Simulation summary

TiPt3 deposited on silicon(001)
functional: r2SCAN meta-GGA
interface energy: -0.03 J/m²

nickel monoaluminide deposited on α-Ga2O3(0001)
functional: r2SCAN meta-GGA
interface energy: -1.04 J/m²

HfRh deposited on gallium nitride (0001)
functional: r2SCAN meta-GGA
interface energy: 0.94 J/m²

tungsten disilicide deposited on Ga2AsP(001)
functional: r2SCAN meta-GGA
interface energy: 1.76 J/m²

tungsten disilicide deposited on silicon(001), with segregated Cl
functional: r2SCAN meta-GGA
interface energy: 1.57 J/m²

zirconium deposited on Ga2AsSb(001)
functional: r2SCAN meta-GGA
interface energy: -1.74 J/m²

ZrZn on CdTe(110)
functional: r2SCAN meta-GGA
interface energy: 0.35 J/m²

PtSi on InAlP2(110)
functional: r2SCAN meta-GGA
interface energy: 0.80 J/m²

ZrOs2 on Si(110)
functional: r2SCAN meta-GGA
interface energy: 0.13 J/m²

nickel disilicide deposited on aluminum phosphide (001)
functional: r2SCAN meta-GGA
interface energy: 0.53 J/m²

niobium digermanide deposited on zinc oxide (0001)
functional: r2SCAN meta-GGA
interface energy: 1.33 J/m²

YZn12 deposited on 4H-SiC(000-1)
functional: r2SCAN meta-GGA
interface energy: 1.89 J/m²

chromium deposited on gallium arsenide (110)
functional: r2SCAN meta-GGA
interface energy: 1.73 J/m²

AuCu deposited on H-terminated diamond(001)
functional: r2SCAN meta-GGA
interface energy: 1.01 J/m²

NbGa3 deposited on β-Ga2O3(100)
functional: r2SCAN meta-GGA
interface energy: 1.77 J/m²

Zr3Ga2 deposited on germanium(111)
functional: r2SCAN meta-GGA
interface energy: -0.27 J/m²

yttrium diboride deposited on InAlAs2(110)
functional: r2SCAN meta-GGA
interface energy: 0.53 J/m²

Al on CdZnTe2(110)
functional: r2SCAN meta-GGA
interface energy: 0.81 J/m²

dihafnium silicide deposited on silicon(110), with segregated Ti
functional: r2SCAN meta-GGA
interface energy: 0.69 J/m²

ZrVSi deposited on 6H-SiC(0001)
functional: r2SCAN meta-GGA
interface energy: 1.87 J/m²

Hf2Ga3 deposited on cadmium selenide (0001)
functional: r2SCAN meta-GGA
interface energy: 0.30 J/m²

Pd3Pb deposited on gallium nitride (0001)
functional: r2SCAN meta-GGA
interface energy: 0.93 J/m²

Be on ZnTe(001)
functional: r2SCAN meta-GGA
interface energy: 1.54 J/m²

nickel monosilicide deposited on cadmium sulfide (000-1)
functional: r2SCAN meta-GGA
interface energy: 1.35 J/m²